First-principles data

orthorhombic Mn-Ru-Al compound MnRu3Al2 (space group Cmmm) / r2SCAN + SOC / dimensionless magnetic hardness (κ) 1.55 / theoretical limit of the magnetic energy product (BH)_max 26 kJ/m³ / total spin magnetisation (μ₀M_spin) 0.36 T
orthorhombic V-Fe-Al compound V5Fe6Al (space group Immm) / r2SCAN + SOC / dimensionless magnetic hardness (κ) 0.70 / theoretical limit of the magnetic energy product (BH)_max 29 kJ/m³ / total spin magnetisation (μ₀M_spin) 0.38 T